Simulation summary

| Crystal | Space group | Case | Method | Remark | Result |
|---|---|---|---|---|---|
| tetragonal spinel MgMn₂O₄ | - | 300 K | r2SCAN+U | - | frequency below which heat is carried (50%) 83 cm-1; frequency below which heat is carried (90%) 232 cm-1 |
| KLi₂AsSe₄ | I-42m | Mo substitutional on As | r2SCAN+rVV10 with HSE06 band edges | further charges may be stable | emission width at 300 K (hole capture at charge 0) 0.30 eV |